Simulation summary

[r2SCAN] WFe2B4 (space group Immm): W-site Vzz = 12.5 ×10²¹ V/m², EFG asymmetry parameter η at the W site = 0.27, Fe-site Vzz = -4.47 ×10²¹ V/m², EFG asymmetry parameter η at the Fe site = 0.83
[r2SCAN] LaIn2 (space group Imma): La-site Vzz = 1.27 ×10²¹ V/m², EFG asymmetry parameter η at the La site = 0.61, magnitude of CQ(La) = 6.32 MHz, position of the highest-frequency peak in the lanthanum NQR spectrum = 1.30 MHz, In-site Vzz = 7.46 ×10²¹ V/m², EFG asymmetry parameter η at the In site = 0.29
[r2SCAN] Ti3Mn4Ga (space group P4/mmm): Ga-site Vzz = -4.96 ×10²¹ V/m², EFG asymmetry parameter η at the Ga site = 0.00, magnitude of CQ(Ga) = 20.5 MHz, position of the highest-frequency peak in the gallium NQR spectrum = 10.3 MHz
[r2SCAN] HfTi2Ag (space group P4/mmm): Hf-site Vzz = -4.20 ×10²¹ V/m², EFG asymmetry parameter η at the Hf site = 0.00, magnitude of CQ(Hf) = 342 MHz, position of the highest-frequency peak in the hafnium NQR spectrum = 73.4 MHz, Ti-site Vzz = 1.05 ×10²¹ V/m², EFG asymmetry parameter η at the Ti site = 0.00
[r²SCAN+rVV10] C22H16N2O2 (space group P-1): O-site Vzz = -15.4 ×10²¹ V/m², EFG asymmetry parameter η at the O site = 0.24, magnitude of CQ(O) = 9.52 MHz, position of the highest-frequency peak in the oxygen NQR spectrum = 2.82 MHz, N-site Vzz = -6.36 ×10²¹ V/m², EFG asymmetry parameter η at the N site = 0.38
[r2SCAN] HfVB2 (space group Amm2): Hf-site Vzz = 4.80 ×10²¹ V/m², EFG asymmetry parameter η at the Hf site = 0.12, magnitude of CQ(Hf) = 391 MHz, position of the highest-frequency peak in the hafnium NQR spectrum = 83.7 MHz, V-site Vzz = 1.28 ×10²¹ V/m², EFG asymmetry parameter η at the V site = 0.65
[r2SCAN] LiPaZrS4 (space group Imma): Li-site Vzz = -0.03 ×10²¹ V/m², Zr-site Vzz = 2.70 ×10²¹ V/m², EFG asymmetry parameter η at the Zr site = 0.13, magnitude of CQ(Zr) = 11.5 MHz, position of the highest-frequency peak in the zirconium NQR spectrum = 3.43 MHz
[r2SCAN] YNiSn (space group P-62m): Y-site Vzz = -2.11 ×10²¹ V/m², EFG asymmetry parameter η at the Y site = 0.96, Sn-site Vzz = 8.82 ×10²¹ V/m², EFG asymmetry parameter η at the Sn site = 0.45
[r2SCAN] CaYAgZn (space group P4mm): Ag-site Vzz = -2.94 ×10²¹ V/m², EFG asymmetry parameter η at the Ag site = 0.00, Zn-site Vzz = 0.73 ×10²¹ V/m², EFG asymmetry parameter η at the Zn site = 0.00, magnitude of CQ(Zn) = 2.14 MHz, position of the highest-frequency peak in the zinc NQR spectrum = 0.643 MHz
[r2SCAN] HfFeNi4 (space group F-43m): Hf-site Vzz = 0.00 ×10²¹ V/m², Fe-site Vzz = 0.00 ×10²¹ V/m², Ni-site Vzz = -2.73 ×10²¹ V/m², EFG asymmetry parameter η at the Ni site = 0.00, magnitude of CQ(Ni) = 10.7 MHz, position of the highest-frequency peak in the nickel NQR spectrum = 5.35 MHz
[r2SCAN] Fe2Rh6Ir (space group C2/m): Fe-site Vzz = -0.38 ×10²¹ V/m²
[r²SCAN+rVV10] Fr2AgCmBr6 (space group Fm-3m): Fr-site Vzz = 0.00 ×10²¹ V/m², Ag-site Vzz = 0.00 ×10²¹ V/m², electric field gradient Vzz at Cm = 0.00 ×10²¹ V/m², Br-site Vzz = 12.5 ×10²¹ V/m², EFG asymmetry parameter η at the Br site = 0.00, magnitude of CQ(Br) = 93.1 MHz
[r2SCAN] MgPd5 (space group Cmmm): Mg-site Vzz = 0.18 ×10²¹ V/m², EFG asymmetry parameter η at the Mg site = 0.06, magnitude of CQ(Mg) = 0.854 MHz, position of the highest-frequency peak in the magnesium NQR spectrum = 0.256 MHz
[r²SCAN+rVV10] C6H8Cl3NO (space group P21/c): O-site Vzz = -14.2 ×10²¹ V/m², EFG asymmetry parameter η at the O site = 0.74, magnitude of CQ(O) = 8.77 MHz, position of the highest-frequency peak in the oxygen NQR spectrum = 2.42 MHz, N-site Vzz = 3.34 ×10²¹ V/m², EFG asymmetry parameter η at the N site = 0.54
[r2SCAN] TaNb2Au2 (space group I4/mmm): Ta-site Vzz = 14.4 ×10²¹ V/m², EFG asymmetry parameter η at the Ta site = 0.00, magnitude of CQ(Ta) = 1102 MHz, position of the highest-frequency peak in the tantalum NQR spectrum = 236 MHz, Nb-site Vzz = 2.19 ×10²¹ V/m², EFG asymmetry parameter η at the Nb site = 0.00
[r2SCAN] HoAgS2 (space group P41212): Ag-site Vzz = -12.4 ×10²¹ V/m², EFG asymmetry parameter η at the Ag site = 0.46
[r2SCAN] RaPbZrTiO6 (space group P4mm): Ra-site Vzz = 0.031 ×10²¹ V/m², EFG asymmetry parameter η at the Ra site = 0.00, Pb-site Vzz = -4.35 ×10²¹ V/m², EFG asymmetry parameter η at the Pb site = 0.00, Zr-site Vzz = 13.3 ×10²¹ V/m², EFG asymmetry parameter η at the Zr site = 0.00
[r2SCAN] LiGd(CO3)2 (space group C2/c): Li-site Vzz = -0.139 ×10²¹ V/m², EFG asymmetry parameter η at the Li site = 0.34, magnitude of CQ(Li) = 0.135 MHz, position of the highest-frequency peak in the lithium NQR spectrum = 0.069 MHz, Gd-site Vzz = 7.65 ×10²¹ V/m², EFG asymmetry parameter η at the Gd site = 0.90
[r2SCAN] LiZnRhF6 (space group P42nm): Li-site Vzz = -0.028 ×10²¹ V/m², EFG asymmetry parameter η at the Li site = 0.76, magnitude of CQ(Li) = 0.027 MHz, position of the highest-frequency peak in the lithium NQR spectrum = 0.015 MHz, Zn-site Vzz = 1.80 ×10²¹ V/m², EFG asymmetry parameter η at the Zn site = 0.22
[r²SCAN+rVV10] Tl2SnAs2Se6 (space group P-3): Tl-site Vzz = -0.61 ×10²¹ V/m², EFG asymmetry parameter η at the Tl site = 0.00, Sn-site Vzz = -1.29 ×10²¹ V/m², EFG asymmetry parameter η at the Sn site = 0.00, As-site Vzz = -16.0 ×10²¹ V/m², EFG asymmetry parameter η at the As site = 0.00
[r²SCAN+rVV10] Th3Bi4 (space group I-43d): Th-site Vzz = 2.32 ×10²¹ V/m², EFG asymmetry parameter η at the Th site = 0.00, magnitude of CQ(Th) = 174 MHz, position of the highest-frequency peak in the thorium NQR spectrum = 52.3 MHz, Bi-site Vzz = -6.94 ×10²¹ V/m², EFG asymmetry parameter η at the Bi site = 0.00
[r2SCAN] Mo2FeGaN (space group P4/mmm): Mo-site Vzz = -14.2 ×10²¹ V/m², EFG asymmetry parameter η at the Mo site = 0.99, magnitude of CQ(Mo) = 7.53 MHz, position of the highest-frequency peak in the molybdenum NQR spectrum = 2.00 MHz, Fe-site Vzz = -6.35 ×10²¹ V/m², EFG asymmetry parameter η at the Fe site = 0.00
[r2SCAN] Cu2InAlS4 (space group I-42m): S-site Vzz = 5.57 ×10²¹ V/m², EFG asymmetry parameter η at the S site = 0.92, magnitude of CQ(S) = 9.35 MHz, position of the highest-frequency peak in the sulfur NQR spectrum = 5.30 MHz
[r2SCAN] KCdAu3(CN)6 (space group P312): K-site Vzz = 0.63 ×10²¹ V/m², EFG asymmetry parameter η at the K site = 0.00, magnitude of CQ(K) = 0.924 MHz, position of the highest-frequency peak in the potassium NQR spectrum = 0.462 MHz, Cd-site Vzz = -1.07 ×10²¹ V/m², EFG asymmetry parameter η at the Cd site = 0.00